Calculated properties

formula	symmetry	system	theory	lattice heat conductivity [W m⁻¹ K⁻¹]	κ$_{lat}$ without phonon-isotope scattering [W m⁻¹ K⁻¹]	lattice contribution to the thermal conductivity with 100 nm grains [W m⁻¹ K⁻¹]	lattice thermal diffusivity [mm²/s]	isochoric volumetric heat capacity [MJ/(m³ K)]	anharmonic linewidth/frequency (heat-capacity-weighted, %)
MgBa$_2$TeO$_6$	No. 225	temp. 300 K	r2SCAN	7.7	7.8	4.8	3.1	2.46	1.8